We ran r²SCAN+rVV10 on Au2BaBr8 (I422) and found that its Bader volume averaged over Ba sites is 27.2 Å^3, its Bader volume averaged over Au sites is 22.3 Å^3 and its Bader volume averaged over Br sites is 34.7 Å^3.